Simulation summary

We ran r2SCAN+rVV10 with HSE06 band edges on a bct In(101) contact on tetragonal CuInSe2(101) (remark: this method failed a lab check: a barrier's change between two metals on one substrate) and found that its n-type barrier height is -0.02 eV and its p-type barrier height is 0.76 eV. Experiment gives In on CuInSe2 a Schottky barrier for holes of 0.62 eV (effective barrier height, I/V).